rhombohedral TlHoS2 in R-3m, rhombohedral by r2SCAN+SOC -> ratio of electrical conductivity to relaxation time at 900 K without doping 0.00045 ×10¹⁸ per Ω m s
Ti2Ta2Mo in C2/m by r2SCAN -> density of states at the Fermi level 1.12 per eV per atom